Computed values

| crystal | space group | case | method | substitutional energy [eV] |
|---|---|---|---|---|
| N₈Sc₅Y₃ | Cm, no. 8 | As_{N} (site 4 of 8), 1 in 16 | DFT-r2SCAN | 4.05 |